## K2MgZrSeS3 (Pm, No. 6)
PET-MAD-S 1.6 (machine-learned potential) results
cell volume (8 atoms): 190.4 Å³

## In4SbP3 (P-43m, No. 215)
LAK results
cell volume: 233.8 Å³
number of atoms in the cell: 8

## NaCaP (P4/nmm, No. 129)
DFT (PBEsol) results
cell volume (Z = 2): 134.6 Å³
volume per atom: 22.43 Å³

## BaCa3Ir (P63/mmc, No. 194)
r2SCAN meta-GGA results
cell volume: 382.9 Å³
number of formula units Z: 2

## RuAl2 (Fddd)
DFT-LDA results
cell volume: 321.4 Å³
number of formula units Z: 8

## TiRh5P (P4/mmm, No. 123)
r2SCAN meta-GGA results
cell volume (Z = 1): 97.93 Å³

## Ti3PtS3Se5 (P3m1, No. 156)
vdW-DF2 results
cell volume: 284.7 Å³
number of formula units Z: 1
volume per atom: 23.72 Å³

## MnSbSe2I (C2/m)
DFT (PBEsol) results
cell volume: 515.9 Å³
number of atoms in the cell: 20
volume per atom: 25.79 Å³

## Hf5C3P2 (R-3m, No. 166)
DFT (PBEsol) results
cell volume (hexagonal axes): 428.1 Å³
number of atoms in the cell: 30

## vacancy-ordered double perovskite Cs2PtI6
r2SCAN meta-GGA results
cell volume (36 atoms): 1547 Å³

## SrLuAgSe3 (Cmcm, No. 63)
DFT (PBEsol) results
cell volume: 578.3 Å³
number of formula units Z: 4

## WZrSe3Te (P3m1, No. 156)
rev-vdW-DF2 results
cell volume: 143.4 Å³
number of atoms in the cell: 6